Calculated properties

- Na3InCl6 (space group P-31c), negative charge carriers (e⁻): HSE06+SOC absolute Seebeck coefficient S(T = 900 K) at doping level N = 1e+18 cm⁻³ -600 uV/K, absolute Seebeck coefficient S(T = 900 K) at doping level N = 1e+19 cm⁻³ -403 uV/K, absolute Seebeck coefficient S(T = 900 K) at doping level N = 1e+20 cm⁻³ -212 uV/K, absolute Seebeck coefficient S(T = 900 K) at doping level N = 1e+21 cm⁻³ -53 uV/K
- Mg6HfS8 (space group Fm-3m): r2SCAN low-frequency dielectric constant 15.1
- L12 AuCu3, Hf at the Au position (Hf_{Au}), 1 in every 8 substituted: LDA N(E) within ~0.4 eV of E_F 0.325 states/eV per atom
- GaSbO3 (space group R-3): r2SCAN+rVV10 calculated 1L band gap 4.54 eV, calculated E_g,dir (monolayer) 4.65 eV, calculated monolayer band gap with spin-orbit coupling 4.52 eV
- ZnS (space group P63mc): r2SCAN clamped-ion dielectric permittivity ε(∞) 5.43, ε_0 − ε_∞ 3.09, refractive index (RI) 2.33, birefringence magnitude 0.002, sub-bandgap reflectance 0.160, electronic polarizability α_e 5.57 Å³ per formula unit [measured: ZnS (phase not stated): refractive index 2.37 (bulk value); ZnS (wurtzite, P63mc): size of the birefringence 0.02; ZnS (zincblende, F-43m): electronic permittivity 5.105 (polycrystal, CVD multispectral grade, high-frequency limit)]
- Ti3C2O (space group C2/m), (010) surface, 4.5 Å film: BEEF-vdW (remark: doubtful: it includes the strain energy of another functional's geometry) E_surf 2.52 J/m2
- TiCuSi2 (space group I4/mmm): r2SCAN interband ε_2 at 3 eV 19, interband ε_2 at 5 eV 12
- Ti(0001)/Hf-terminated orthorhombic perovskite-structured SrHfO3(101) interface: r2SCAN+rVV10 (remark: this method failed a lab check: a work of adhesion's change between two substrates) work of separation (WoS) 2.20 J/m2, work of adhesion (limited to the metal's work of cohesion) 2.20 J/m2, equilibrium wetting angle θ_eq 95.0 °